HgZnTe2 (P3m1) by DFT-PBEsol → unit cell volume 125.0 Å³, number of formula units Z 1